Ag3 Am1 Se3 in R3̄
functional: DFT (r2SCAN)
conventional cell volume (hexagonal axes): 1021 Å³
number of formula units Z: 6